Crystal; Symmetry; Theory; Total spin moment per formula unit [μB]
zinc-blende CoO; -; HSE; 0.00
monoclinic intermetallic RuCu; No. 12; r²SCAN; 0.00
orthorhombic Sc4CoSe (scandium cobalt selenide); No. 62; r²SCAN; 0.00
Ba2BiCdO6; Fm-3m; r2SCAN+rVV10; 0.00
CaCu2SiTe3S; Cm; r2SCAN+rVV10; 0.00
D0a NbNi3; -; r²SCAN; 0.00
trigonal CsYMnBr6 (cesium yttrium manganese bromide); No. 149; r²SCAN; 5.00
tetragonal NaBa2PbH (sodium barium lead hydride); No. 123; r²SCAN; 0.00